First-principles data

Q: What does r2SCAN+DMFT at 600 K with no U on the anions give for BiNiO(AsO4) [P-1]?
A: The photon energy at α = 5 × 10⁴ cm⁻¹ for an insulator in DMFT is 3.5 eV, the solar-weighted absorptance of a 200 nm layer from dynamical mean-field theory is 2.1 %, the DMFT absorption coefficient at 633 nm is 0.0 per μm, the DMFT-calculated reflectivity R at λ = 633 nm is 15 % and the paramagnetic-phase gap from DMFT optics is 3.2 eV.